Simulation summary

Within r2SCAN meta-GGA, Ca2Cu4Ga3Si (space group P-4m2, tetragonal) is found to have an energy above the ground-state hull of 50 meV per atom, a cohesive energy of the solid of 3.62 eV atom⁻¹, an electronic density of states at the Fermi level N(EF) of 0.39 per eV per atom, a bare linear specific-heat coefficient γb of 9.2 mJ/(mol K²) and a ρ of 5.57 g/cm^3. Within r2SCAN meta-GGA, Gd6Co2Ga (space group Immm, orthorhombic) is found to have an energy above the ground-state hull of 9 meV per atom, a cohesive energy of the solid of 4.24 eV atom⁻¹, an electronic density of states at the Fermi level N(EF) of 0.55 per eV per atom, a bare linear specific-heat coefficient γb of 11.70 mJ/(mol K²) and a ρ of 8.22 g/cm^3.